RhSe6Cl3 (space group R-3c) / r2SCAN+rVV10 / splitting of the top two valence bands: 0.00 eV